{"compound": "ZnCuSb", "space_group": "F-43m", "method": "HSE06 hybrid DFT", "unit cell volume [Å³]": 235.8, "number of atoms in the cell": 12}
{"compound": "Ag3AsS4", "space_group": "Pmn2_1", "method": "MACE-MPA-0 (machine-learned potential)", "unit-cell volume (Z = 2) [Å³]": 375.0}
{"compound": "AgPtZn2", "space_group": "Pmmm", "method": "optB88-vdW", "conventional cell volume [Å³]": 61.57, "number of atoms in the cell": 4}
{"compound": "Os2B3", "space_group": "P6_3/mmc", "method": "GGA-PBEsol", "unit cell volume (Z = 2) [Å³]": 94.70}